crystal; symmetry; theory; result
orthorhombic titanium silver carbide (Ti3AgC); Cmcm; r2SCAN; "Ti 3d orbital occupancy per atom 2.8; occupied Ti 3d band centre relative to E_F -1.80 eV; Ag 4d orbital occupancy per atom 9.7; occupied Ag 4d band centre relative to E_F -5.47 eV; C 2p orbital occupancy per atom 3.4; occupied C 2p band centre relative to E_F -3.51 eV"
orthorhombic Sc-Co-Sn compound Sc2CoSn2; Ibam; r2SCAN; "Sc 3d orbital occupancy per atom 1.8; occupied Sc 3d band centre relative to E_F -1.71 eV; Co 3d orbital occupancy per atom 7.9; occupied Co 3d band centre relative to E_F -1.96 eV; Sn 5s orbital occupancy per atom 1.5; occupied Sn 5s band centre relative to E_F -7.60 eV"
monoclinic Y-Cu-Ga compound Y4CuGa; C2/c; r2SCAN; "Y 4d orbital occupancy per atom 2.0; occupied Y 4d band centre relative to E_F -1.28 eV; Cu 3d orbital occupancy per atom 9.7; occupied Cu 3d band centre relative to E_F -3.38 eV; Ga 4s orbital occupancy per atom 1.2; occupied Ga 4s band centre relative to E_F -6.20 eV"
orthorhombic La-Ru-Cu compound La2Ru2Cu; Immm; r2SCAN; "La 5d orbital occupancy per atom 2.2; occupied La 5d band centre relative to E_F -2.24 eV; La 4f orbital occupancy per atom 0.2; occupied La 4f band centre relative to E_F -1.53 eV; Ru 4d orbital occupancy per atom 7.4; occupied Ru 4d band centre relative to E_F -1.85 eV"
tetragonal lanthanum nickel boride (La4NiB14); P4/mnc; r2SCAN; "B 2p orbital occupancy per atom 2.4; occupied B 2p band centre relative to E_F -4.18 eV"
rhombohedral Ba-Mg-Au compound BaMg12Au6; R-3m; r2SCAN; "Ba 5p orbital occupancy per atom 6.0; occupied Ba 5p band centre relative to E_F -14.26 eV; Au 5d orbital occupancy per atom 9.8; occupied Au 5d band centre relative to E_F -5.08 eV"
tetragonal K5CuO2S; P4/mmm; r2SCAN+rVV10; "S 3p orbital occupancy per atom 5.4; occupied S 3p band center relative to the valence band maximum -1.53 eV"
trigonal potassium silver manganese chloride (K3AgMn2Cl8); P-3m1; r2SCAN+U+rVV10; "Cl 3p orbital occupancy per atom 5.7; occupied Cl 3p band center relative to the valence band maximum -2.64 eV"
orthorhombic Sr-Au-In compound Sr2Au3In; Fmmm; r2SCAN; "Au 5d orbital occupancy per atom 9.8; occupied Au 5d band centre relative to E_F -4.42 eV; In 5s orbital occupancy per atom 1.6; occupied In 5s band centre relative to E_F -5.53 eV; In 5p orbital occupancy per atom 2.7; occupied In 5p band centre relative to E_F -2.17 eV"
orthorhombic Eu(TeO3)Cl; Pnma; r2SCAN; "Eu 5d orbital occupancy per atom 1.2; occupied Eu 5d band center relative to the valence band maximum -2.61 eV; Eu 4f orbital occupancy per atom 6.2; occupied Eu 4f band center relative to the valence band maximum -0.97 eV; Te 5s orbital occupancy per atom 1.3; occupied Te 5s band center relative to the valence band maximum -7.80 eV"
tetragonal Mg-Pt-Sn compound MgPt9Sn2; P4/mmm; r2SCAN; "Pt 5d orbital occupancy per atom 9.0; occupied Pt 5d band centre relative to E_F -3.32 eV; Sn 5s orbital occupancy per atom 1.5; occupied Sn 5s band centre relative to E_F -7.90 eV; Sn 5p orbital occupancy per atom 2.5; occupied Sn 5p band centre relative to E_F -5.24 eV"
monoclinic Sc-Hf-Zr compound Sc2Hf2Zr5; C2/m; r2SCAN; "Sc 3d orbital occupancy per atom 1.8; occupied Sc 3d band centre relative to E_F -1.14 eV; Hf 5d orbital occupancy per atom 3.0; occupied Hf 5d band centre relative to E_F -1.50 eV; Zr 4d orbital occupancy per atom 3.2; occupied Zr 4d band centre relative to E_F -1.29 eV"
orthorhombic Ba-Cu-Ga compound BaCu5Ga7; Imm2; r2SCAN; "Ga 4p orbital occupancy per atom 2.3; occupied Ga 4p band centre relative to E_F -3.92 eV"
monoclinic lithium lead neptunium selenide (Li3Pb2NpSe6); C2/m; r2SCAN+rVV10; "Se 4p orbital occupancy per atom 4.7; occupied Se 4p band centre relative to E_F -2.06 eV"
orthorhombic niobium vanadium silicide (NbV2Si); Cmcm; r2SCAN; "Nb 4d orbital occupancy per atom 4.4; occupied Nb 4d band centre relative to E_F -2.03 eV; V 3d orbital occupancy per atom 3.9; occupied V 3d band centre relative to E_F -1.54 eV; Si 3p orbital occupancy per atom 3.0; occupied Si 3p band centre relative to E_F -3.45 eV"
brownmillerite-type C2A; -; r2SCAN; "Al 3p orbital occupancy per atom 0.7; occupied Al 3p band center relative to the valence band maximum -3.97 eV; O 2p orbital occupancy per atom 5.3; occupied O 2p band center relative to the valence band maximum -2.59 eV"